When PbGe5O12 (P-31m) is calculated with DFT (r2SCAN), the net magnetic moment is 0.00 μB/formula unit.

We ran DFT (PBE) on Mn7Nb2Ti3 (P-3m1) and found that its magnetic moment is 0.00 μB per formula unit.

When BaGdH6Rb (Imm2) is calculated with DFT (r2SCAN), the total magnetic moment per formula unit is 0.00 μB.

We ran r²SCAN+rVV10 on AlBS4Zn (I-4) and found that its net magnetic moment is 0.00 μB/formula unit.

When GaBrCl2 (Fddd) is calculated with r²SCAN+rVV10, the net moment per formula unit is 0.00 μB.

When InCr2SbO8 (C2/c) is calculated with DFT (r2SCAN) (remark: another spin order may be lower), the net moment per formula unit is 4.00 μB.

We ran DFT (r2SCAN) on Rh5TaTi6 (Immm) and found that its magnetic moment per formula unit is 0.00 μB.

We ran DFT (r2SCAN) on C5Cs3Hf6O10Zr4 (Cmcm) and found that its net moment per formula unit is 0.00 μB.